r2SCAN with HSE06 band edges run on Ag2 Ba1 S2 in No. 164, H interstitial, growth conditions most conducive to defect formation finished: formation energy with Fermi level at valence band top (charge +1) = 0.21 eV, formation energy with Fermi level at valence band top (charge 0) = 2.14 eV, formation energy with Fermi level at valence band top (charge -1) = 3.16 eV
HSEsol run on Al1 Na1 O4 Zr1 in No. 82 finished: theoretical smallest direct gap = 5.860 eV, hole mass (harmonic mean over directions) = 3.175 m_e